DFT results

Calculations on Co2ZrGe (Pnma, No. 62) with r2SCAN yield a volume of the unit cell (Z = 4) of 230.9 Å³ and a volume per atom of 14.43 Å³.

Calculations on Rb2TiSe2S (P-1, No. 2) with r2SCAN+rVV10 yield a unit cell volume (Z = 2) of 399.6 Å³.

Calculations on LaV2Cu2 (Pmmm, No. 47) with r2SCAN yield a volume of the conventional unit cell of 276.6 Å³, a number of formula units Z of 3 and a volume per atom of 18.44 Å³.

Calculations on CrMnZnAl9 (P-6m2) with PBE yield a cell volume V (12 atoms) of 191.0 Å³ and a volume per atom of 15.92 Å³.

With PBE+D3(BJ), we obtain for SnReS2Se2 (P3m1, No. 156) a cell volume V (6 atoms) of 125.5 Å³.

With revTPSS, we obtain for 2-MnP4 (P-1, No. 2) a cell volume V of 142.9 Å³ and a number of formula units Z of 2.

With r2SCAN+rVV10, we obtain for C15H16N2O4S (P-1, No. 2) a unit cell volume of 725.8 Å³ and a number of formula units Z of 2.

With r2SCAN, we obtain for CsRbCl2F8 (I-4) a conventional cell volume of 428.9 Å³, a number of formula units Z of 2 and a volume per atom of 17.87 Å³.